Calculated properties

When AlFeMn (P4/nmm, tetragonal) is calculated with r²SCAN, the colour CIELAB (L*) is 79, the colour CIELAB (a*) is 2, the colour CIELAB (b*) is 5 and the colour CIELAB (C*) is 5.
We ran r2SCAN with spin–orbit coupling on holes in the valence band of Mo<sub>3</sub>InSe<sub>3</sub> (P6<sub>3</sub>/m, hexagonal) (remark: The undoped crystal's own electrons and holes change the coefficient by 10 μV/K or more up to 10²⁰ per cm³ at 300 K, up to 10²⁰ at 600 K and up to 10²⁰ at 900 K, and the second set's often at heavier doping and lower temperature too. Those values, of which some even have their sign reversed, hang on the overlap, and on giving electrons and holes the same relaxation time. r2SCAN can close a real gap. HSE06 gives these bands no gap) and found that its Seebeck coefficient at 300 K (doping 1e+21 per cm³) is -13 μV/K.
We ran PET-OMat-S (machine-learned potential) on Zn<sub>2</sub>AgMgS<sub>4</sub> (Ama2, orthorhombic) and found that its volume is 21.7 Å³/atom.
We ran r²SCAN on GaCoCrV (F-43m, cubic) and found that its states at the Fermi level is 1.01 per eV per atom.
We ran r²SCAN on neodymium metaborate (C2/c, monoclinic) and found that its electronic permittivity is 3.15, its ionic permittivity is 5.12, its refractive index is 1.77, its birefringence is 0.092, its reflectance below the gap is 0.078 and its electronic polarisability is 10.1 Å³ per formula unit. In experiments on it, the refractive index is 1.8 (at 589 nm, greatest principal value).
When SnPbTe<sub>2</sub> (R3m, rhombohedral) is calculated with r2SCAN+rVV10 shifted to the HSE06 gap, the refractive index at 589 nm (across c) is 5.39 and the refractive index at 589 nm (along c) is 5.25.
We ran r²SCAN on the Rh<sub>2</sub>LaNaO<sub>6</sub>(110) surface (Pmn2<sub>1</sub>, orthorhombic) and found that its surface energy is 1.36 J/m2.
We ran linear response in PBEsol on ordered Sc<sub>1.5</sub>Ga<sub>0.5</sub>N (P6<sub>3</sub>/mmc, hexagonal) and found that its electron-phonon coupling λ is 0.67.
When LaNbB4 (P6/mmm) is calculated with r²SCAN, the absorption of a small sphere in water (400 to 700 nm) is 12 μm²/μm³ and the absorption of a small sphere in water (700 to 1350 nm) is 4.3 μm²/μm³.
We ran HSE on RuV<sub>3</sub>N (Pm-3m, cubic) and found that its theoretical band gap is 0.00 eV.
When Hf<sub>10</sub>C<sub>9</sub> (C2/c, monoclinic) is calculated with r²SCAN, the nearest neighbours (Hf–C) is 2.20 Å.
We ran HSE on Ta10MoW (C2/m) (-0.75% biaxial strain in the (001) plane) and found that its volume is 17.5 Å³/atom.
We ran r²SCAN on In<sub>4</sub>Pd<sub>4</sub>Sr<sub>3</sub> (Immm, orthorhombic) and found that its formation energy is -0.70 eV/atom.
When Al<sub>2</sub>NiZr (Pnma, orthorhombic) is calculated with r²SCAN, the states at the Fermi level per eV per atom of its element (Zr 4d) is 0.60, the states at the Fermi level per eV per atom of its element (Ni 3d) is 0.26 and the states at the Fermi level per eV per atom of its element (Al 3p) is 0.13.
When ordered Zr<sub>0.5</sub>Ti<sub>0.5</sub>Te<sub>2</sub> (P2/m, monoclinic) is calculated with r2SCAN+rVV10, the mean linear thermal expansion at 300 K in the full quasi-harmonic approximation by r2SCAN is 19.8 10⁻⁶/K and the share of the positive part of the expansion at 300 K that modes with a negative Grüneisen parameter cancel, by r2SCAN is 0.00 %.
When Sr2AuCdSnBi (P3m1) is calculated with r2SCAN+rVV10, the bulk modulus is 47 GPa.
We ran r²SCAN on Cu<sub>2</sub>La<sub>3</sub>SrO<sub>8</sub> (Amm2, orthorhombic) and found that its states at the Fermi level per eV per atom of its element (Sr 4d) is 0.008, its states at the Fermi level per eV per atom of its element (La 5d) is 0.005, its states at the Fermi level per eV per atom of its element (La 4f) is 0.003, its states at the Fermi level per eV per atom of its element (Cu 3d) is 0.19 and its states at the Fermi level per eV per atom of its element (O 2p) is 0.048.
When Cs3MnCl7 (P4/mbm) is calculated with r2SCAN+U+rVV10, the mean Bader basin volume (Cs) is 37.6 Å³, the mean Bader basin volume (Mn) is 8.3 Å³ and the mean Bader basin volume (Cl) is 31.2 Å³.
When Au6Ni5 (Immm) is calculated with GGA-PBEsol (remark: doubtful: it relaxed to a cell whose proportions differ from the given one's by over 8%), the density of states within about 0.4 eV of the Fermi level is 1.358 states/eV per atom, the spin polarisation near the Fermi level is -27.01 % and the largest spin moment on one atom is 0.295 μB.
When Co<sub>3</sub>Cr (P-6m2, hexagonal) is calculated with OFR2, the magnetic moment is 0.70 μB/atom.
When BaPdZn2Si (I4mm) (+3% shear strain between [110] and [001]) is calculated with HSE, the lowest optical phonon at the zone centre (negative if imaginary) is 83.24 cm⁻¹.
We ran r2SCAN+rVV10 on ML PbI<sub>2</sub> on an In(001) electrode and found that its unrelaxed work of separation is 0.238 J/m², its spacing is 3.56 Å, its work function of the contact is 4.00 eV and its change of vacuum level on adding the sheet is -0.0880 eV.
When Mg8RhIn2 (Immm) is calculated with r²SCAN, the states at the Fermi level is 0.29 per eV per atom.
When FeCsS<sub>2</sub> (Immm, orthorhombic) is calculated with r2SCAN+rVV10 (remark: elastically unstable), the density is 3.71 g/cm³. When it is measured, the density is 3.64 g/cm³ (X-ray density, X-ray diffraction).